Simulation summary

VNi [#123], +0.5% uniaxial strain parallel to [001]
functional: PBEsol+DMFT
electronic specific-heat coefficient γ: 6.114 mJ/(mol K²)

NbSe2 [#166]
functional: PBEsol+DMFT
electronic specific-heat coefficient γ: 5.241 mJ/(mol K²)
lab value: NbSe2 (P63/mmc): Sommerfeld coefficient = 20.49 mJ/(mol K²)